{"formula": "ZrPd6Zn", "sg": "P4/mmm", "xc": "r2SCAN", "4d-projected electron count per Zr site in the occupied bands": 2.8, "occupied Zr 4d band center relative to the Fermi level [eV]": -3.03, "4d-projected electron count per Pd site in the occupied bands": 9.4, "occupied Pd 4d band center relative to the Fermi level [eV]": -2.75, "3d-projected electron count per Zn site in the occupied bands": 10, "occupied Zn 3d band center relative to the Fermi level [eV]": -6.95}
{"formula": "lacunar spinel GaNb4S8", "xc": "r2SCAN", "heat of formation [eV atom⁻¹]": -1.20}
{"formula": "Pd6Sb4Sr", "sg": "P-6m2", "xc": "r2SCAN", "plasma frequency [eV]": 3.93, "root-mean-square Fermi velocity [×10⁵ m/s]": 5.45, "ρ_0 × λ [×10⁻¹⁶ Ω m²]": 18.1, "ω_p,min [eV]": 3.64, "highest plasma frequency ω_p in any direction [eV]": 4.44, "electrical resistivity times electron mean free path (ρ·λ) for transport along the best axis [×10⁻¹⁶ Ω m²]": 14.1}
{"formula": "ClCsN", "sg": "P21/c", "xc": "r2SCAN+rVV10", "energy above the ground-state hull [meV per atom]": 79, "atomisation energy per atom [eV atom⁻¹]": 3.79, "density ρ [g/cm^3]": 2.63}